Simulation summary

Ca₂AsI (space group #166) was studied in PBEsol, where its unit cell volume (hexagonal axes) equals 358.7 Å³ and its number of atoms in the cell equals 12.
Within SevenNet-l3i5 (machine-learned potential), KInS2 (space group R-3m) is found to have a conventional cell volume (hexagonal axes, Z = 3) of 295.1 Å³.
Within PBEsol, intermetallic SrAl₂ (space group #129) is found to have a unit cell volume (6 atoms) of 153.2 Å³.
Within r2SCAN+D4, Ta₂BSe₂ (space group #194) is found to have a unit cell volume of 187.3 Å³ and a number of atoms in the cell of 10.
Within r²SCAN, ZnGeN₂ (space group #160) is found to have a cell volume V (hexagonal axes) of 138.9 Å³, a number of atoms in the cell of 12 and a volume per atom of 11.57 Å³.
Within PBEsol, Sn₂SiGe₃Se₁₂ (space group #1) is found to have a unit cell volume (Z = 1) of 493.2 Å³.
mercury indium selenide (HgIn₂Se₄) (space group #82) was studied in r²SCAN, where its volume of the unit cell (Z = 2) equals 411.9 Å³.
Cd5S4Te (space group I-4m2) was studied in r²SCAN, where its cell volume V (20 atoms) equals 543.2 Å³.
Within MACE-MPA-0 (machine-learned potential), Na₂InScSeS₃ (space group #6) is found to have a volume of the unit cell (8 atoms) of 175.5 Å³.
Within r2SCAN+rVV10, CsIn2Sb2 (space group P-3m1) is found to have a cell volume of 187.6 Å³, a number of formula units Z of 1 and a volume per atom of 37.52 Å³.
Within LDA, MoO3 (space group P63) is found to have a unit cell volume of 92.18 Å³ and a number of atoms in the cell of 8.
magnesium lead arsenide (Mg₂PbAs₂) (space group #194) was studied in r2SCAN+rVV10, where its unit-cell volume equals 244.8 Å³, its number of formula units Z equals 2 and its volume per atom equals 24.48 Å³.